Task: estimate the r²SCAN result for La2Bi2O7 (Fd-3m).
Answer: E_hull 59 meV atom⁻¹, E_coh per atom 5.23 eV per atom, DOS at the Fermi level 0.49 per eV per atom, γ_bare 12.8 mJ/(mol K²), ρ 7.70 g/cm^3 and energy of formation including the spin-orbit interaction -2.205 eV per atom

Q: What does r²SCAN give for TiPd₆Al₂ (C2/m, no. 12)?
A: The E_hull is 76 meV atom⁻¹, the E_coh per atom is 4.75 eV per atom, the DOS at the Fermi level is 0.44 per eV per atom, the γ_bare is 9.36 mJ/(mol K²) and the ρ is 9.25 g/cm^3.

Q: What does r²SCAN give for Zr₄CoAl (I422, no. 97)?
A: The E_hull is 118 meV atom⁻¹, the E_coh per atom is 5.37 eV per atom, the DOS at the Fermi level is 0.94 per eV per atom, the γ_bare is 13.26 mJ/(mol K²) and the ρ is 6.32 g/cm^3.

Q: What does r²SCAN give for Sc4BSeS2 (I-4m2)?
A: The E_hull is 83 meV atom⁻¹, the E_coh per atom is 5.50 eV per atom, the DOS at the Fermi level is 0.25 per eV per atom, the γ_bare is 4.64 mJ/(mol K²) and the ρ is 3.88 g/cm^3.

Task: estimate the r²SCAN result for V₅W₁₁ (P4/mmm, no. 123).
Answer: E_hull 9 meV atom⁻¹, E_coh per atom 7.02 eV per atom, DOS at the Fermi level 0.41 per eV per atom, γ_bare 15.5 mJ/(mol K²), ρ 15.73 g/cm^3 and energy of formation including the spin-orbit interaction -0.076 eV per atom

Task: estimate the r²SCAN result for Mo₃As₇ (Im-3m, no. 229).
Answer: E_hull 82 meV atom⁻¹, E_coh per atom 3.86 eV per atom, DOS at the Fermi level 0.56 per eV per atom, γ_bare 13.1 mJ/(mol K²) and ρ 7.71 g/cm^3

Task: estimate the r²SCAN result for Sc₂Ru₃Cu (R-3m, no. 166).
Answer: E_hull 55 meV atom⁻¹, E_coh per atom 5.48 eV per atom, DOS at the Fermi level 0.92 per eV per atom, γ_bare 13.02 mJ/(mol K²) and ρ 8.01 g/cm^3

Q: What does r²SCAN give for V5Mo4 (I4/mmm)?
A: The E_hull is 15 meV atom⁻¹, the E_coh per atom is 5.21 eV per atom, the DOS at the Fermi level is 0.89 per eV per atom, the γ_bare is 18.81 mJ/(mol K²) and the ρ is 8.30 g/cm^3.

Q: What does r²SCAN give for V₆IrSn (Pm-3, no. 200)?
A: The E_hull is 68 meV atom⁻¹, the E_coh per atom is 5.09 eV per atom, the DOS at the Fermi level is 0.90 per eV per atom, the γ_bare is 17.04 mJ/(mol K²), the ρ is 9.02 g/cm^3 and the energy of formation including the spin-orbit interaction is -0.293 eV per atom.

Q: What does r²SCAN give for MgCoIn (Pmmm)?
A: The E_hull is 142 meV atom⁻¹, the E_coh per atom is 2.89 eV per atom, the DOS at the Fermi level is 0.13 per eV per atom, the γ_bare is 0.90 mJ/(mol K²) and the ρ is 5.73 g/cm^3.

Task: estimate the r²SCAN+U result for Ni₂MnFe₃(PO₄)₆ (R3, no. 146).
Answer: E_hull 45 meV atom⁻¹, DOS at the Fermi level 0.24 per eV per atom, γ_bare 20.2 mJ/(mol K²) and ρ 3.57 g/cm^3

Q: What does r²SCAN give for Ti3Ir4Al (Pmma)?
A: The E_hull is 69 meV atom⁻¹, the E_coh per atom is 6.72 eV per atom, the DOS at the Fermi level is 0.73 per eV per atom, the γ_bare is 13.84 mJ/(mol K²), the ρ is 13.34 g/cm^3 and the energy of formation including the spin-orbit interaction is -0.937 eV per atom.

Task: estimate the r²SCAN result for Zr₂Fe₂Zn (Immm, no. 71).
Answer: E_hull 180 meV atom⁻¹, E_coh per atom 4.50 eV per atom, DOS at the Fermi level 0.80 per eV per atom, γ_bare 9.45 mJ/(mol K²) and ρ 7.22 g/cm^3

Q: What does r²SCAN give for Ca₂TiRuO₆ (P2₁/c, no. 14)?
A: The E_hull is 5 meV atom⁻¹, the E_coh per atom is 5.98 eV per atom, the DOS at the Fermi level is 0.26 per eV per atom, the γ_bare is 6.1 mJ/(mol K²) and the ρ is 4.80 g/cm^3.

Q: What does r²SCAN give for Er₅Co₄Si₁₄ (P2₁/c, no. 14)?
A: The E_hull is 0.0 meV atom⁻¹, the DOS at the Fermi level is 0.29 per eV per atom, the γ_bare is 15.6 mJ/(mol K²), the ρ is 6.70 g/cm^3 and the M_tot (excl. 4f) is 1.34 μB per formula unit.

Q: What does r²SCAN give for Mg₂NbPd₉ (P4/mmm, no. 123)?
A: The E_hull is 17 meV atom⁻¹, the E_coh per atom is 4.39 eV per atom, the DOS at the Fermi level is 0.64 per eV per atom, the γ_bare is 18.0 mJ/(mol K²) and the ρ is 9.99 g/cm^3.

Task: estimate the r²SCAN result for Ta₃Al₅ (Cmmm, no. 65).
Answer: E_hull 82 meV atom⁻¹, E_coh per atom 5.49 eV per atom, DOS at the Fermi level 0.40 per eV per atom, γ_bare 7.60 mJ/(mol K²), ρ 8.70 g/cm^3 and energy of formation including the spin-orbit interaction -0.267 eV per atom

Task: estimate the r²SCAN result for Y₈C₃Te₂ (C2/m, no. 12).
Answer: E_hull 88 meV atom⁻¹, E_coh per atom 5.35 eV per atom, DOS at the Fermi level 0.56 per eV per atom, γ_bare 17.2 mJ/(mol K²), ρ 4.92 g/cm^3 and energy of formation including the spin-orbit interaction -0.702 eV per atom

Q: What does r²SCAN give for CrB-type YGe?
A: The E_hull is 0.0 meV atom⁻¹, the E_coh per atom is 4.98 eV per atom, the DOS at the Fermi level is 0.44 per eV per atom, the γ_bare is 2.10 mJ/(mol K²) and the ρ is 5.90 g/cm^3.

Task: estimate the r²SCAN result for Mg₆RhAg (I4/mmm, no. 139).
Answer: E_hull 40 meV atom⁻¹, E_coh per atom 2.53 eV per atom, DOS at the Fermi level 0.32 per eV per atom, γ_bare 6.00 mJ/(mol K²) and ρ 3.87 g/cm^3

Q: What does r²SCAN give for Mg₂NiGa₂ (C2/m, no. 12)?
A: The E_hull is 48 meV atom⁻¹, the E_coh per atom is 3.00 eV per atom, the DOS at the Fermi level is 0.34 per eV per atom, the γ_bare is 4.00 mJ/(mol K²) and the ρ is 4.81 g/cm^3.

Q: What does r²SCAN give for Zr4CuSi4 (C2/m)?
A: The E_hull is 0.0 meV atom⁻¹, the E_coh per atom is 5.93 eV per atom, the DOS at the Fermi level is 0.36 per eV per atom, the γ_bare is 7.74 mJ/(mol K²) and the ρ is 5.89 g/cm^3.

Task: estimate the r²SCAN result for Sc₃Cu (Cmcm, no. 63).
Answer: E_hull 49 meV atom⁻¹, E_coh per atom 4.10 eV per atom, DOS at the Fermi level 0.86 per eV per atom, γ_bare 8.16 mJ/(mol K²) and ρ 3.87 g/cm^3

Task: estimate the r²SCAN result for La₇Ru₂Ge₂ (Imm2, no. 44).
Answer: E_hull 97 meV atom⁻¹, E_coh per atom 4.87 eV per atom, DOS at the Fermi level 0.86 per eV per atom, γ_bare 22.3 mJ/(mol K²) and ρ 6.98 g/cm^3

Q: What does r²SCAN give for Mg12PtIn3 (P4/mmm)?
A: The E_hull is 37 meV atom⁻¹, the E_coh per atom is 2.29 eV per atom, the DOS at the Fermi level is 0.38 per eV per atom, the γ_bare is 14.4 mJ/(mol K²), the ρ is 4.11 g/cm^3 and the energy of formation including the spin-orbit interaction is -0.197 eV per atom.

Task: estimate the r²SCAN result for CeMnGe (P4/nmm, no. 129).
Answer: E_hull 0.0 meV atom⁻¹, E_coh per atom 4.34 eV per atom, DOS at the Fermi level 0.32 per eV per atom, γ_bare 2.28 mJ/(mol K²) and ρ 6.77 g/cm^3

Q: What does r²SCAN give for Nb₂MoCo (P4/mmm, no. 123)?
A: The E_hull is 33 meV atom⁻¹, the E_coh per atom is 5.90 eV per atom, the DOS at the Fermi level is 0.54 per eV per atom, the γ_bare is 5.12 mJ/(mol K²) and the ρ is 9.01 g/cm^3.

Q: What does r²SCAN give for Y₂Zr₄Ga₃N₃ (C2/c, no. 15)?
A: The E_hull is 54 meV atom⁻¹, the E_coh per atom is 5.79 eV per atom, the DOS at the Fermi level is 0.36 per eV per atom, the γ_bare is 10.1 mJ/(mol K²) and the ρ is 6.47 g/cm^3.

Q: What does r²SCAN give for HfSn₂ (Fddd, no. 70)?
A: The E_hull is 5 meV atom⁻¹, the E_coh per atom is 4.55 eV per atom, the DOS at the Fermi level is 0.35 per eV per atom, the γ_bare is 2.46 mJ/(mol K²), the ρ is 10.3 g/cm^3 and the energy of formation including the spin-orbit interaction is -0.258 eV per atom.

Q: What does r²SCAN+rVV10 give for La₂RhAs₂ (P6₃/mmc, no. 194)?
A: The E_hull is 50 meV atom⁻¹, the E_coh per atom is 5.53 eV per atom, the DOS at the Fermi level is 0.68 per eV per atom, the γ_bare is 7.95 mJ/(mol K²) and the ρ is 7.11 g/cm^3.

Task: estimate the r²SCAN result for BaCa₄Mg (P4/mmm, no. 123).
Answer: E_hull 29 meV atom⁻¹, E_coh per atom 2.02 eV per atom, DOS at the Fermi level 0.84 per eV per atom, γ_bare 11.88 mJ/(mol K²) and ρ 2.08 g/cm^3

Q: What does r²SCAN give for HfZr₂NiAg₂Al₃ (Amm2, no. 38)?
A: The E_hull is 70 meV atom⁻¹, the E_coh per atom is 4.72 eV per atom, the DOS at the Fermi level is 0.42 per eV per atom, the γ_bare is 8.82 mJ/(mol K²), the ρ is 7.51 g/cm^3 and the energy of formation including the spin-orbit interaction is -0.403 eV per atom.